DFT results

Crystal	Space group	Case	Functional	Remark	Result
ScZnAu4	Cmmm	-	TM	-	energy of formation -0.4 eV per atom
MgCd2Te3	Cmc21	-	GGA-PBEsol	doubtful	mean electronic relative permittivity 7.308; long-wavelength refractive index (mean over directions) 2.703
Ag4CdSi2S7	Cc	Ag antisite on the Cd site, under the most favorable growth conditions for the defect	r2SCAN with HSE06 band edges	further charges may be stable	formation energy with Fermi level at valence band top (charge +1) 0.93 eV; formation energy with Fermi level at valence band top (charge -1) 0.76 eV
Li6Ho(BO3)3	P21/c	-	r2SCAN shifted to the HSE06 gap	4f levels left out	onset of direct absorption at 1 per μm 7.33 eV; computed onset above band gap 0.74 eV; onset of direct absorption at 10 per μm 8.18 eV; direct absorption at 589 nm 0.00 per μm; efficiency of an ideal solar cell 0.5 μm thick by direct absorption 0.0 %
Mg2Pt9Ge	P4/mmm	-	r²SCAN	-	states at Fermi level with spin-orbit coupling 0.75 per eV per atom
C11b Cr2Al	-	Na-for-Cr substitution, on 1 of 18 sublattice sites	DFT-LDA	doubtful: it includes the strain energy of another functional's geometry	substitution energy 3.8 eV
VRhSb	F-43m	-	r²SCAN	-	states at the Fermi level 0.59 per eV per atom
ordered Ba0.5Sr0.5Te	R-3m	at a temperature of 600 K	r2SCAN+rVV10	-	lattice thermal conductivity 3.2 W/(m K); isotopically pure lattice thermal conductivity 3.2 W/(m K); lattice thermal conductivity in 100 nm grains 2.6 W/(m K); lattice thermal diffusivity 3.1 mm²/s; isochoric heat capacity 1.03 MJ/(m³ K); heat capacity weighted anharmonic linewidth percent of frequency 2.3
Cd2HgS3	Cmc21	-	PET-OMAD-S (machine-learned potential)	-	mean lattice thermal conductivity at 300 K 1.894 W/(m K); mean lattice thermal conductivity at 300 K with a single isotope of each element 1.913 W/(m K)
Na2ScPuO6	R-3	-	r2SCAN+U	-	energy of formation -2.6 eV per atom
glassy 20.5In2O3-41SnO2-38.6ZnO (mol%)	-	-	r2SCAN+rVV10	a learned potential made the glass; this method failed its lab check; its conductivities tend to be low	Allen-Feldman thermal conductivity at 300 K 0.791 W/(m K); thermal diffusivity at 300 K 0.307 mm²/s
SrCa2O3	P-3m1	H interstitial defect, under the most favorable growth conditions for the defect	r2SCAN with HSE06 band edges	-	formation energy with Fermi level in mid gap 1.27 eV
Sc7WN9	R3	-	DFT-LDA	-	bulk modulus 213 GPa
ZrPtGe	F-43m	external pressure of 3 GPa	HSE	-	computed band gap 1.6 eV
α-Al2O3	-	complex formed by a H interstitial defect and a Mg-for-Al substitution	r²SCAN	-	transition level above valence band (+2/0) -0.24 eV; transition level above valence band (0/-2) 5.18 eV
VFe2Ni5	Fmm2	-	r2SCAN + SOC	-	orbital moments (spins along a, V) -0.018 μB; orbital moments (spins along b, V) -0.016 μB